Simulation summary

Crystal	Space group	Method	Result
LiInGaI3	#11	r2SCAN+rVV10	5p-projected electron count per I site in the occupied bands 5.3; VBM-referenced center of mass of the occupied I 5p partial DOS -2.54 eV
ZrNi4As2	P42/mnm	r2SCAN	4d-projected electron count per Zr site in the occupied bands 3.2; occupied Zr 4d band center relative to the Fermi level -2.93 eV; 3d-projected electron count per Ni site in the occupied bands 8.9; occupied Ni 3d band center relative to the Fermi level -2.08 eV; 4s-projected electron count per As site in the occupied bands 1.5; occupied As 4s band center relative to the Fermi level -12.85 eV
SrNiF5	#15	r2SCAN+U	3d-projected electron count per Ni site in the occupied bands 7.8; VBM-referenced center of mass of the occupied Ni 3d partial DOS -2.80 eV; 2p-projected electron count per F site in the occupied bands 5.7; VBM-referenced center of mass of the occupied F 2p partial DOS -2.16 eV
YRhPO	#129	r2SCAN	2p-projected electron count per O site in the occupied bands 4.9; occupied O 2p band center relative to the Fermi level -4.76 eV
TiAg4	#87	r2SCAN	3d-projected electron count per Ti site in the occupied bands 2.9; occupied Ti 3d band center relative to the Fermi level -1.57 eV; 4d-projected electron count per Ag site in the occupied bands 9.8; occupied Ag 4d band center relative to the Fermi level -5.21 eV
MgMn2(PO4)2F2	P-1	r2SCAN+U	2p-projected electron count per F site in the occupied bands 5.8; VBM-referenced center of mass of the occupied F 2p partial DOS -3.50 eV
V2O3F3	#8	r2SCAN+U+rVV10	3d-projected electron count per V site in the occupied bands 2.8; VBM-referenced center of mass of the occupied V 3d partial DOS -4.25 eV; 2p-projected electron count per O site in the occupied bands 4.6; VBM-referenced center of mass of the occupied O 2p partial DOS -3.72 eV; 2p-projected electron count per F site in the occupied bands 5.6; VBM-referenced center of mass of the occupied F 2p partial DOS -4.40 eV
CoAlIrO6	#163	r2SCAN+U	3d-projected electron count per Co site in the occupied bands 7.0; occupied Co 3d band center relative to the Fermi level -3.22 eV; 3p-projected electron count per Al site in the occupied bands 0.6; occupied Al 3p band center relative to the Fermi level -5.03 eV; 5d-projected electron count per Ir site in the occupied bands 6.0; occupied Ir 5d band center relative to the Fermi level -5.21 eV
C13H9ClO4	#4	r2SCAN+rVV10	2p-projected electron count per C site in the occupied bands 2.6; VBM-referenced center of mass of the occupied C 2p partial DOS -5.57 eV; 1s-projected electron count per H site in the occupied bands 0.7; VBM-referenced center of mass of the occupied H 1s partial DOS -5.61 eV; 2p-projected electron count per O site in the occupied bands 4.3; VBM-referenced center of mass of the occupied O 2p partial DOS -4.54 eV
RbTlGe2Cl6	#15	r2SCAN+rVV10	4p-projected electron count per Rb site in the occupied bands 6.0; VBM-referenced center of mass of the occupied Rb 4p partial DOS -9.04 eV; 6s-projected electron count per Tl site in the occupied bands 1.9; VBM-referenced center of mass of the occupied Tl 6s partial DOS -3.42 eV; 6p-projected electron count per Tl site in the occupied bands 0.7; 4s-projected electron count per Ge site in the occupied bands 1.8
Pd3Au4Bi	Immm	r2SCAN	4d-projected electron count per Pd site in the occupied bands 9.4; occupied Pd 4d band center relative to the Fermi level -2.34 eV; 5d-projected electron count per Au site in the occupied bands 9.7; occupied Au 5d band center relative to the Fermi level -4.31 eV; 6s-projected electron count per Bi site in the occupied bands 1.8; occupied Bi 6s band center relative to the Fermi level -11.09 eV
KCu2TcBr8	P-1	r2SCAN+U+rVV10	4p-projected electron count per Br site in the occupied bands 5.4; VBM-referenced center of mass of the occupied Br 4p partial DOS -2.35 eV
TlMnUS3	#63	r2SCAN	6s-projected electron count per Tl site in the occupied bands 1.9; occupied Tl 6s band center relative to the Fermi level -5.71 eV; 6p-projected electron count per Tl site in the occupied bands 0.8; 3d-projected electron count per Mn site in the occupied bands 5.4; occupied Mn 3d band center relative to the Fermi level -3.39 eV; 6d-projected electron count per U site in the occupied bands 2.2
Hf4ZrMnSb2	#140	r2SCAN	5s-projected electron count per Sb site in the occupied bands 1.4; occupied Sb 5s band center relative to the Fermi level -10.50 eV; 5p-projected electron count per Sb site in the occupied bands 3.6; occupied Sb 5p band center relative to the Fermi level -3.88 eV
LaNi3CuAl	#10	r2SCAN	3d-projected electron count per Cu site in the occupied bands 9.7; occupied Cu 3d band center relative to the Fermi level -3.41 eV; 3p-projected electron count per Al site in the occupied bands 2.5; occupied Al 3p band center relative to the Fermi level -3.43 eV
Ba2AuSn	P4/mmm	r2SCAN	5p-projected electron count per Ba site in the occupied bands 6.0; occupied Ba 5p band center relative to the Fermi level -14.15 eV; 5d-projected electron count per Au site in the occupied bands 9.9; occupied Au 5d band center relative to the Fermi level -4.45 eV; 5s-projected electron count per Sn site in the occupied bands 1.8; occupied Sn 5s band center relative to the Fermi level -6.69 eV